Simulation summary

r2SCAN gives orthorhombic intermetallic LaPd2Al5 [Immm, #71] a unit-cell volume of 297.1 Å³ and a number of formula units Z of 2.